r2SCAN gives ScRuGe in P-62m a total magnetic moment per atom of 0.0 Bohr magnetons per atom.
r2SCAN+rVV10 gives CsScInCl₆ in P312 a total magnetic moment per atom of 0.0 Bohr magnetons per atom.
r2SCAN predicts that Sc₃V₃CH in Cm (remark: the magnetic order is undecided) has a total magnetic moment per atom of 0.1 Bohr magnetons per atom.
r2SCAN+rVV10 gives Mn₂Co₃Al in Cmmm a total magnetic moment per atom of 1.3 Bohr magnetons per atom.
r2SCAN+rVV10 gives Ba₂Bi in P4/nmm a total magnetic moment per atom of 0.0 Bohr magnetons per atom.
HSE06 predicts that AgMgBeAlTe4 in Pc has a total magnetic moment per atom of 0.0 Bohr magnetons per atom.
r2SCAN+U predicts that Cs₂Cu₃NiF₁₀ in P-1 has a total magnetic moment per atom of 0.1 Bohr magnetons per atom.
r2SCAN gives YPdCu in Pmma a total magnetic moment per atom of 0.0 Bohr magnetons per atom.
HSE06 predicts that trizirconium tetranitride in Pnma has a total magnetic moment per atom of 0.0 Bohr magnetons per atom.
r2SCAN gives LiNiAl₂ in P4/mmm a total magnetic moment per atom of 0.0 Bohr magnetons per atom.
r2SCAN predicts that MnCoCuZn in F-43m has a total magnetic moment per atom of 1.3 Bohr magnetons per atom.
r2SCAN predicts that Nb₂Fe₃Cu in P6₃/mmc has a total magnetic moment per atom of 0.0 Bohr magnetons per atom.
r2SCAN gives CaAgSi in Imm2 a total magnetic moment per atom of 0.0 Bohr magnetons per atom.
r2SCAN+rVV10 gives Sr2SiS4 in Pnma a total magnetic moment per atom of 0.0 Bohr magnetons per atom.
r2SCAN+U predicts that Ti₁₅VO₂₄ in P1 (remark: the magnetic order is undecided) has a total magnetic moment per atom of 0.0 Bohr magnetons per atom.
r2SCAN gives Ti₆GeBi₂ in P-62m a total magnetic moment per atom of 0.0 Bohr magnetons per atom.
mBJ gives MnGe₂I₆ in C2/m a total magnetic moment per atom of 0.6 Bohr magnetons per atom.
r2SCAN predicts that CsAu₂In₅ in Immm has a total magnetic moment per atom of 0.0 Bohr magnetons per atom.
r2SCAN+rVV10 gives CuCdSi₃As₅ in Pna2₁ a total magnetic moment per atom of 0.0 Bohr magnetons per atom.
r2SCAN+U predicts that Mn2HfGe4O12 in P4/nbm has a total magnetic moment per atom of 0.0 Bohr magnetons per atom.
LDA predicts that YCo3Ni2 in P6/mmm (spins parallel) has a total magnetic moment per atom of 0.8 Bohr magnetons per atom.
r2SCAN predicts that Mn₄CoNi₃Ge₄ in Pm has a total magnetic moment per atom of 0.0 Bohr magnetons per atom.
r2SCAN+rVV10 predicts that CuPt₃O₈ in R-3m has a total magnetic moment per atom of 0.0 Bohr magnetons per atom.
r2SCAN+U predicts that LiCr(SeO₃)₂ in P3 has a total magnetic moment per atom of 0.0 Bohr magnetons per atom.
r2SCAN gives Zr₁₄Nb₃C₁₆O₂ in P-3m1 a total magnetic moment per atom of 0.0 Bohr magnetons per atom.
r2SCAN predicts that RuPt₆Zn in P4/mmm has a total magnetic moment per atom of 0.5 Bohr magnetons per atom.
r2SCAN gives CsCl-type ScMg (remark: the magnetic order is undecided) a total magnetic moment per atom of 0.0 Bohr magnetons per atom.
r2SCAN gives FeRh₁₄Cu in Amm2 a total magnetic moment per atom of 0.0 Bohr magnetons per atom.
r2SCAN predicts that zinc(II) oxide in Cmcm has a total magnetic moment per atom of 0.0 Bohr magnetons per atom. Experimentally, ZnO (P63mc) has a saturation moment per atom of 0.0045 μB (298 K, defect-induced magnetism, 480 nm thick film, maximum versus thickness; bulk is diamagnetic, SQUID magnetometry).
PBEsol predicts that FeNiF₆ in R-3 (at p = 4 GPa) has a total magnetic moment per atom of 0.7 Bohr magnetons per atom.
WC predicts that D019 MoCo₃ has a total magnetic moment per atom of 0.2 Bohr magnetons per atom.
r2SCAN gives Ca₂Ag₂IrO₆ in C2/m a total magnetic moment per atom of 0.0 Bohr magnetons per atom.